Simulation summary

| crystal | symmetry | functional | result |
|---|---|---|---|
| NiCuAl2 | No. 123 | DFT-PBE | unit cell volume 50.87 Å³; number of formula units Z 1 |
| ZrTi2C | No. 12 | DFT-r2SCAN | unit cell volume (Z = 4) 258.1 Å³; volume per atom 16.13 Å³ |
| Hg2SeS3O14 | Pc | HSE06+D3 | unit cell volume (40 atoms) 555.6 Å³ |
| Li2I3 | R-3c | WC | unit cell volume (hexagonal axes) 875.2 Å³; number of atoms in the cell 30; volume per atom 29.17 Å³ |
| Ni16GeSi15O48 | P1 | r2SCAN+U | unit cell volume 863.2 Å³; number of formula units Z 1; volume per atom 10.79 Å³ |
| C3H7NO2Te | No. 19 | r2SCAN+D3(BJ)-ATM | unit-cell volume 601.3 Å³; number of formula units Z 4 |
| WMo2Cr | No. 216 | DFT-PBEsol | unit cell volume (16 atoms) 231.0 Å³; volume per atom 14.44 Å³ |
| Ba3Lu2O5Cl2 | No. 139 | optB86b-vdW | conventional cell volume 465.6 Å³; number of atoms in the cell 24 |
| Hg4SSeTe2 | No. 156 | DFT-r2SCAN | cell volume 507.0 Å³; number of formula units Z 2 |
| CsNaPH | No. 156 | r2SCAN+D3(BJ) | cell volume 106.8 Å³; number of atoms in the cell 4 |
| Ba2GdTaO6 | No. 225 | DFT-r2SCAN | volume of the unit cell 618.4 Å³; number of formula units Z 4; volume per atom 15.46 Å³ |
| CoNiB2 | Pmc21 | DFT-PBEsol | cell volume V 61.60 Å³; number of formula units Z 2 |
| MgMnZn2 | No. 225 | DFT-r2SCAN | volume of the unit cell 246.2 Å³; number of formula units Z 4; volume per atom 15.39 Å³ |
| Mg2ZnO3 | No. 71 | DFT-r2SCAN | unit cell volume 113.3 Å³; number of formula units Z 2 |
| PbZnS2 | No. 187 | optB88-vdW | cell volume (8 atoms) 228.3 Å³; volume per atom 28.54 Å³ |
| SrGa | No. 12 | DFT-PBEsol | volume of the unit cell 263.7 Å³; number of atoms in the cell 8 |
| ThRhBi | No. 216 | r2SCAN+rVV10 | volume of the unit cell (Z = 4) 309.5 Å³ |
| K3Rb3H4Cl2 | No. 5 | r2SCAN+D4+SOC | volume of the unit cell (24 atoms) 671.8 Å³ |
| Cs3K3TeS2Se3 | No. 146 | DFT-r2SCAN | unit cell volume (hexagonal axes) 1457 Å³; number of atoms in the cell 36; volume per atom 40.48 Å³ |
| Sr2CeO4 | No. 55 | DFT-PBEsol | volume of the unit cell (14 atoms) 223.7 Å³ |
| Fe3IrN | No. 221 | DFT-r2SCAN | unit cell volume 56.46 Å³; number of formula units Z 1 |
| CBr2O4 | No. 33 | rVV10 | volume of the conventional unit cell (Z = 4) 461.7 Å³; volume per atom 16.49 Å³ |
| Y2Ag2Sn | No. 127 | DFT-r2SCAN | volume of the conventional unit cell 237.5 Å³; number of formula units Z 2; volume per atom 23.75 Å³ |
| Ca3At4I2 | No. 2 | PET-MAD-S 1.6+D3(BJ) (machine-learned potential) | unit-cell volume (9 atoms) 374.3 Å³ |